Ru4CuPtAl6 [C2/m, #12] was studied in DFT-r2SCAN, where its formation energy equals -0.8 eV per atom.
RuRh2Au [P4/mmm, #123] was studied in DFT-r2SCAN, where its average QTAIM charge of Ru equals 0.23 e, its average QTAIM charge of Rh equals -0.02 e and its average QTAIM charge of Au equals -0.18 e.
Within DFT-r2SCAN, Am2PoO2 [I4/mmm, #139] is found to have a site-resolved magnetic moment (Am) of 5.50 μ_B, a site-resolved magnetic moment (Po) of -0.26 μ_B and a site-resolved magnetic moment (O) of -0.09 μ_B.
Within DFT-r2SCAN, ZrH on GaSb(100) is found to have an interface energy E_int of -0.02 J m-2.
Heusler Co2MnSi [Fm-3m] was studied in DFT-r2SCAN, where its 3d-projected local density of states at the Fermi level per eV per cobalt atom equals 0.25, its 3d-projected local density of states at the Fermi level per eV per manganese atom equals 0.33 and its 3p-projected local density of states at the Fermi level per eV per silicon atom equals 0.16.
Within DFT (LDA), WCo7 [Fm-3m, #225] (remark: without LO-TO splitting) is found to have a top zone-centre optical mode of 303 cm^-1.
Al4NP2Sb [P-4m2, #115] (-0.8% biaxial strain in the (110) plane) was studied in r2SCAN+SOC, where its average volume per atom equals 19 Å3/atom.
Within DFT-r2SCAN, Ge5Si11 [P1] (remark: signs depend on the cell's orientation) is found to have an EO coefficient r33 of 0.02 pm/V, an EO coefficient r53 of 0.02 pm/V, an EO coefficient r31 of 0.02 pm/V, an EO coefficient r61 of 0.02 pm/V, an EO coefficient r12 of 0.01 pm/V and an EO coefficient r22 of -0.01 pm/V.